Rh2TlAl (space group P4/mmm); r2SCAN, harmonic, at constant volume; harmonic vibrational heat capacity at 298 K calculated with r2SCAN 93.6 J/(mol K)
Sc2ZrAu3 (space group P2/m); r2SCAN meta-GGA; energy above the ground-state hull 45 meV per atom; energy of cohesion 4.73 eV/atom; DOS at the Fermi level 0.72 per eV per atom; unrenormalised electronic heat capacity coefficient 10.14 mJ/(mol K²); D_calc 10.96 g/cm3; ΔH_f (incl. SOC) -0.766 eV/atom
Zr4V4Ni3Ru (space group Amm2); r2SCAN meta-GGA; energy above the ground-state hull 60 meV per atom; energy of cohesion 5.44 eV/atom; DOS at the Fermi level 0.78 per eV per atom; unrenormalised electronic heat capacity coefficient 22.1 mJ/(mol K²); D_calc 7.53 g/cm3
ZrW5Mo6 (space group Immm); r2SCAN meta-GGA; energy above the ground-state hull 19 meV per atom; energy of cohesion 6.63 eV/atom; DOS at the Fermi level 0.42 per eV per atom; unrenormalised electronic heat capacity coefficient 12.0 mJ/(mol K²); D_calc 13.62 g/cm3; ΔH_f (incl. SOC) -0.012 eV/atom